DFT results

Sr8Zr2Ta19Fe19Co2Sb21S8 [P3m1] was studied in r2SCAN meta-GGA (remark: the magnetic order is undecided), where its total spin moment per formula unit equals 0.16 μB. Within r2SCAN meta-GGA, tetragonal LaNi₂As₂ [P4/nmm] is found to have a total spin moment per formula unit of 0.00 μB. orthorhombic Be₄Si₂O₇(OH)₂·H₂O [Imm2] was studied in r2SCAN+rVV10, where its total spin moment per formula unit equals 0.00 μB. Within HSE06 hybrid DFT, trigonal PbGeTeO₆ [P312] is found to have a total spin moment per formula unit of 0.00 μB. orthorhombic PBrF₂ [Pnma] was studied in r2SCAN+D4, where its total spin moment per formula unit equals 0.00 μB. monoclinic SrPb₂OsO₆ [P2₁/c] was studied in r2SCAN meta-GGA, where its total spin moment per formula unit equals 2.0 μB. Within r2SCAN+rVV10, tetragonal CaTi₄O₉ [P4/n] is found to have a total spin moment per formula unit of 0.00 μB. rock-salt mercury polonide was studied in r2SCAN+rVV10, where its total spin moment per formula unit equals 0.00 μB. Within r2SCAN meta-GGA, orthorhombic YbMnGe [Pnma] is found to have a total spin moment per formula unit of 0.00 μB. Within DFT (PBEsol), NpSi [P21/m] is found to have a total spin moment per formula unit of 0.00 μB. monoclinic MnCdCu₄Si₂Se₈ [Pm] was studied in DFT (PBEsol) (remark: another spin order may be lower), where its total spin moment per formula unit equals 5.00 μB. Within r2SCAN+U, tetragonal Cu₂FeO₄ [I4₁/amd] is found to have a total spin moment per formula unit of 4.00 μB.